| Compound | Space group | Case | Functional | Remark | Result |
|---|---|---|---|---|---|
| rhombohedral InPt | R-3m, No. 166 | - | PBEsol | doubtful: the cells may differ in a second way, such as a distortion that only some of them made, so their differences needn't come from the stated change | highest zone-centre vibration of the computed cell 149.5 cm⁻¹ |
| Sc4SeS5 | C2/m | electrons | r2SCAN + SOC | The undoped crystal's own electrons and holes change the coefficient by 10 μV/K or more up to 10¹⁹ per cm³ at 600 K and up to 10¹⁹ at 900 K, and the second set's often at heavier doping and lower temperature too. Those values hang on the gap, and on giving electrons and holes the same relaxation time. r2SCAN usually makes a gap too narrow. HSE06 gives these bands a gap of 0.95 eV | Seebeck coefficient at 300 K (doping 1e+18 per cm³) -488 μV/K; Seebeck coefficient at 300 K (doping 1e+19 per cm³) -290 μV/K; Seebeck coefficient at 300 K (doping 1e+20 per cm³) -99 μV/K; Seebeck coefficient at 300 K (doping 1e+21 per cm³) -12 μV/K |
| cubic CeTlF6 | Fm-3m, No. 225 | - | r²SCAN | - | formation energy -3.11 eV/atom |
| rhombohedral Al2MgSe4 | R-3m, No. 166 | Be_{Al} center, growth conditions giving the lowest defect formation energy | r2SCAN+rVV10 with HSE06 band edges | further charges may be stable | formation energy with Fermi level at valence band top (charge 0) 0.51 eV; formation energy with Fermi level at valence band top (charge -1) 1.12 eV |